First-principles data

## Fe5NbP6O24 [P1, triclinic]
r²SCAN+U results
stiffness coefficient c44: 54.2 GPa
stiffness coefficient c55: 47.9 GPa
stiffness coefficient c66: 49.3 GPa
stiffness coefficient c14: -0.9 GPa
stiffness coefficient c15: -5.5 GPa
stiffness coefficient c16: -5.6 GPa